Computed values

Au4Pd2Ba in I4/mmm by PET-MAD-S 1.6 (machine-learned potential) => Hill shear modulus 25.43 GPa, VRH Young's modulus 70.34 GPa, elastic constant C11 129.2 GPa, elastic constant C12 103.8 GPa, elastic constant C13 68.33 GPa, elastic constant C33 163.9 GPa